Formula	Symmetry	Case	Method	Remark	Result	experiment
ordered Ba0.5Sr0.5Pb2	P2_1/m	2 + 2 superlattice	DFT-HSE06	-	volume 36.5 Å3/atom	-
CdCo2F6	P-31m	-	r2SCAN+U	-	single-axis rms displacement u_rms (Cd, 298 K) 0.087 Å; single-axis rms displacement u_rms (Co, 298 K) 0.091 Å; single-axis rms displacement u_rms (F, 298 K) 0.114 Å	-
wurtzite CdO	-	-	DFT-HSE06	-	cell length a 3.647 Å; c-axis lattice parameter 5.731 Å; mass density 6.458 g/cc; average nearest-neighbor distance ⟨dNN⟩ 2.202 Å; mean O–neighbor distance (4 nearest neighbors) 2.207 Å	CdO (Fm-3m): density 8.15 g/cm³ (293 K, crystalline)
SbXeF7	P21/c	-	r2SCAN+rVV10	-	energy above the convex hull 0.0 meV per atom; energy of cohesion 2.89 eV/atom; mass density 4.24 g/cc; formation energy E_f calculated with spin–orbit coupling (SOC) -1.898 eV/atom	-
Pb3Si5C6Ge2	P3m1	on the lattice of Sn3Si5C6Ge2	DFT-HSE06	-	calculated energy gap 0.00 eV	-
ScCo	Pm-3m	-	DFT-r2SCAN	-	formation enthalpy -0.29 eV/atom	-
Cs2PdTe2	Immm	-	SevenNet-l3i5+D3(BJ) (machine-learned potential)	-	formation enthalpy -0.82 eV/atom	-
LaIrAuAl5	Imm2	-	DFT-r2SCAN	-	unscreened free-carrier plasma energy ħω_p 4.66 eV; lowest unscreened intraband plasma energy over electric-field directions 4.18 eV; lowest volume plasmon energy Ep 14.55 eV; fraction of incident sunlight absorbed by an opaque specimen 41 %; daylight transmittance of a 10 nm film 20 %; hyperbolic window width 0.00 eV	-
SrZnTeO5	C2/c	-	r2SCAN shifted to the HSE06 gap	-	direct-transition absorption onset at α = 1 × 10⁴ cm⁻¹ 4.04 eV; calculated absorption onset energy minus bandgap 0.38 eV; direct-transition absorption onset at α = 10 × 10⁴ cm⁻¹ 4.79 eV; direct contribution to the absorption coefficient at 589 nm 0.00 per μm; maximum theoretical PV efficiency for a 0.5-micrometer-thick absorber (direct absorption only) 0.0 %	-
Sr6YRh(BO3)6	R-3	-	DFT-r2SCAN	-	in-plane (ab) hole effective mass 18 m0; mh* (∥ c) 26 m0	-
Ba2PdO4	Cmmm	-	r2SCAN+D3(BJ)	doubtful	low-frequency dielectric constant 17.0	-
Na5GaGe2	P2_1/m	-	r2SCAN + SOC	The undoped crystal's own electrons and holes change the coefficient by 10 μV/K or more up to 10¹⁹ per cm³ at 600 K and up to 10²⁰ at 900 K, and the second set's often at heavier doping and lower temperature too. Those values, of which some even have their sign reversed, hang on the gap, and on giving electrons and holes the same relaxation time. r2SCAN usually makes a gap too narrow. HSE06 gives these bands a gap of 0.38 eV	Seebeck coefficient S of the undoped material at 300 K along the principal axis of lowest conductivity -484 uV/K; Seebeck coefficient S of the undoped material at 600 K along the principal axis of lowest conductivity -227 uV/K; Seebeck coefficient S of the undoped material at 900 K along the principal axis of lowest conductivity -145 uV/K	-